Computed values

AgInTe2 (110)/AgGaTe2 (110); r2SCAN+rVV10; interfacial work of separation: 0.77 J m⁻²; min. cross-interface atomic distance: 2.62 angstrom; interfacial dipole: -0.03 eV
RbB5O6(OH)4·2H2O [Aea2]; r2SCAN+rVV10; EFG tensor eigenvalue V_zz for Rb: 5.30 ×10²¹ V/m²; Rb-site field-gradient asymmetry parameter: 0.56; magnitude of the Rb quadrupole coupling constant: 17.1 MHz; maximum rubidium nuclear quadrupole resonance (NQR) frequency: 9.00 MHz